| Crystal | Symmetry | Method | Remark | net magnetisation per formula unit [Bohr magnetons] |
|---|---|---|---|---|
| layered perovskite strontium pyroniobate | No. 36 | r2SCAN | - | 0.00 |
| Eu4PtPd | C2/m | r2SCAN | another spin order may be lower | 28.50 |
| Zn₃H₂I₄ | No. 15 | HSE06 | - | 0.00 |
| Pd3MnS4 | P42/m | PBEsol | another spin order may be lower | 3.66 |
| La₂W₃O₁₂ (lanthanum(III) tungstate) | No. 15 | HSE06 | - | 0.00 |
| Mn₂FeGaO₆ | No. 1 | r2SCAN+U | - | 3.0 |
| FeCoB | No. 127 | revTPSS | - | 3.11 |
| HgAs₂ | No. 164 | r2SCAN+D4 | - | 0.00 |
| BaMnP₂O₇ | No. 2 | N12 | other calculations of this phase find no net moment | 5.00 |
| La4CuAg | P4/mmm | r2SCAN | - | 2.54 |
| Cu2ZnO2 | P-3m1 | r2SCAN | the magnetic order is undecided | 0.33 |
| Zr₁₂AgAl₃ | No. 123 | r2SCAN | - | 0.00 |